First-principles data

FeCoB2 (space group Pmc2_1) / PBEsol+DMFT / linear specific heat coefficient γ: 17.040 mJ/(mol K²)
Ti3CuAl2 (space group P4/mmm) / PBEsol+DMFT / linear specific heat coefficient γ: 13.536 mJ/(mol K²)
RhCoNi2Ag2 (space group Cm) / PBEsol+DMFT / linear specific heat coefficient γ: 107.88 mJ/(mol K²)
YCoRuGe2 (space group I-4m2), (100) surface, 8.1 Å film / PBEsol+DMFT / linear specific heat coefficient γ: 11.205 mJ/(mol K²)
Pt2Co4NiIr3Al10 (space group Cm) / PBEsol+DMFT / linear specific heat coefficient γ: 42.56 mJ/(mol K²)
Pd3In (space group Pm-3m), +1.2% biaxial strain in the (110) plane / PBEsol+DMFT / linear specific heat coefficient γ: 4.556 mJ/(mol K²)
D022 VPd3 (space group I4/mmm) / PBEsol+DMFT / linear specific heat coefficient γ: 15.668 mJ/(mol K²)
Ta2VWN4 (space group P3m1), -3.6% biaxial strain in the (0001) plane / PBEsol+DMFT / linear specific heat coefficient γ: 4.320 mJ/(mol K²)
TaCoCu4 (space group F-43m) / PBEsol+DMFT / linear specific heat coefficient γ: 4.746 mJ/(mol K²)
HfV2N (space group Cmmm), on the lattice of HfTi2N / PBEsol+DMFT / linear specific heat coefficient γ: 24.744 mJ/(mol K²)
CoAlGe (space group P4/nmm), -1% biaxial strain in the (110) plane / PBEsol+DMFT / linear specific heat coefficient γ: 5.415 mJ/(mol K²)
RuSi2 (space group P4/mmm) / PBEsol+DMFT / linear specific heat coefficient γ: 1.857 mJ/(mol K²)
VRh2 (space group Fmmm) / PBEsol+DMFT / linear specific heat coefficient γ: 10.380 mJ/(mol K²)
HfMoSi2C4 (space group P3m1), +1% biaxial strain in the (0001) plane / PBEsol+DMFT / linear specific heat coefficient γ: 7.192 mJ/(mol K²)
Mg2Ru2P (space group P4/mbm) / PBEsol+DMFT / linear specific heat coefficient γ: 3.945 mJ/(mol K²)
WV3S6Te2 (space group P3m1) / PBEsol+DMFT / linear specific heat coefficient γ: 54.01 mJ/(mol K²)
SmSc2Pd3 (space group P4/mmm) / PBEsol+DMFT / linear specific heat coefficient γ: 11.142 mJ/(mol K²)
RuAl2 (space group Pnma) / PBEsol+DMFT / linear specific heat coefficient γ: 3.783 mJ/(mol K²)
VZn3Ga3 (space group R-3m) / PBEsol+DMFT / linear specific heat coefficient γ: 4.949 mJ/(mol K²)
Hf2VSnSe8 (space group P2/m) / PBEsol+DMFT (remark: not the ground state) / linear specific heat coefficient γ: 31.86 mJ/(mol K²)
Co2Ag (space group P-3m1), (10-11) surface, 4.5 Å film / PBEsol+DMFT / linear specific heat coefficient γ: 95.40 mJ/(mol K²)
Cr3Fe3N2 (space group P312), 2 + 2 superlattice / PBEsol+DMFT / linear specific heat coefficient γ: 54.552 mJ/(mol K²)
Ni4AuGa3 (space group P4/mmm) / PBEsol+DMFT / linear specific heat coefficient γ: 12.448 mJ/(mol K²)
Rh3Sn (space group P6_3/mmc) / PBEsol+DMFT / linear specific heat coefficient γ: 10.092 mJ/(mol K²)
NiSn2 (space group I4/mcm) / PBEsol+DMFT / linear specific heat coefficient γ: 3.501 mJ/(mol K²)
ZrNi6Sb (space group P4/mmm) / PBEsol+DMFT / linear specific heat coefficient γ: 10.600 mJ/(mol K²)
Cr2Fe (space group P-3m1) / PBEsol+DMFT / linear specific heat coefficient γ: 42.57 mJ/(mol K²)
MgCo2P2 (space group Fmmm) / PBEsol+DMFT / linear specific heat coefficient γ: 6.230 mJ/(mol K²)
V2AlO6 (space group C2/m) / PBEsol+DMFT / linear specific heat coefficient γ: 36.387 mJ/(mol K²)
YZn3Ru2 (space group Cmmm) / PBEsol+DMFT / linear specific heat coefficient γ: 11.178 mJ/(mol K²)
Pd3Se2 (space group R32) / PBEsol+DMFT / linear specific heat coefficient γ: 5.105 mJ/(mol K²)
Zr7Mo (space group P4/mmm), on the lattice of Ta7Mo / PBEsol+DMFT / linear specific heat coefficient γ: 24.784 mJ/(mol K²)